formula, space group, case, functional, remark, result
Ge1 Ni1 Rh2, "Fmmm, orthorhombic", -, r²SCAN, -, "bare plasma frequency ω_pl 3.41 eV; rms Fermi velocity ⟨v_F²⟩^(1/2) 2.75 ×10⁵ m/s; figure of merit ρ_0λ 12.9 ×10⁻¹⁶ Ω m²; lowest Drude plasma frequency 3.05 eV; ω_p,max 3.79 eV; ρλ product along the best axis 10.7 ×10⁻¹⁶ Ω m²"
Ga3 Pt12 Sn1, "P4/mmm, tetragonal", -, r²SCAN, -, theoretical band gap with SOC 0.00 eV
C5 Ti8, "R-3m, rhombohedral", -, r²SCAN, -, density 4.58 g/cm^3; ΔE vs. competing phases 21 meV atom⁻¹; cohesive energy of the solid 6.66 eV atom⁻¹; DOS at the Fermi level 0.34 per eV per atom
Sn2O3, -, "P substituting for Sn (6-fold site) in a sheet, 1 in 12", r2SCAN+D3(BJ)-ATM, doubtful, work function 3.34 eV
Ag3 Ga2 Sn1, "Cmcm, orthorhombic", -, r²SCAN, -, interband imaginary permittivity ε″ at 3 eV 9.2; interband imaginary permittivity ε″ at 5 eV 3.7
Ba2 N1 Zn1, "Pnma, orthorhombic", -, r2SCAN+rVV10, -, "bare conduction-electron plasma energy E_p 1.94 eV; minimum principal-axis bare plasma energy ħω_p,min 1.73 eV; ħω of the lowest plasmon 1.49 eV; width of the transparent window on the high-energy side of the plasmon 0.00 eV; solar absorptance α_s (opaque) 66 %; visible transmittance T_vis at a film thickness of 10 nm 54 %"
Ag1 Cu2 Pd1 Sc4, "R-3m, rhombohedral", -, r²SCAN, -, Fermi-level DOS projected onto Sc 3d orbitals (per eV per Sc atom) 0.82; Fermi-level DOS projected onto Pd 4d orbitals (per eV per Pd atom) 0.16; Fermi-level DOS projected onto Cu 3d orbitals (per eV per Cu atom) 0.12; Fermi-level DOS projected onto Ag 4d orbitals (per eV per Ag atom) 0.072
Ag1 Co1 La4, "P2₁/m, monoclinic", -, r²SCAN, -, V_zz(Co) 4.96 ×10²¹ V/m²; asymmetry parameter of the electric field gradient at Co 0.94; Co NQCC (absolute value) 50.4 MHz; highest ν_NQR(Co) 9.77 MHz; V_zz(Ag) 6.65 ×10²¹ V/m²; asymmetry parameter of the electric field gradient at Ag 0.45
Ba1 In3 Mg2, "P6₃/mmc, hexagonal", -, r²SCAN, -, "optical dielectric constant (real part, 633 nm) -13; ε″(633 nm) 16"
BeSiP2, I-42d, interstitial Be, r2SCAN with HSE06 band edges, -, (+2/+1) CTL above the VBM 1.20 eV; (+2/+1) CTL below the CBM 0.68 eV; (+1/0) CTL above the VBM 1.56 eV; (+1/0) CTL below the CBM 0.31 eV
"a-SiBON (40.6 at.% Si, 2.1 at.% B, 2.9 at.% O and 54.4 at.% N)", -, -, r2SCAN+rVV10, a learned potential made the glass, average BEC of B 2.14 e; average BEC of N -2.44 e; average BEC of O -2.03 e; average BEC of Si 3.30 e
Cs3 Np1 Pu3 Te8, "R-3m, rhombohedral", -, r2SCAN+rVV10, -, average volume per atom 42.6 Å³ per atom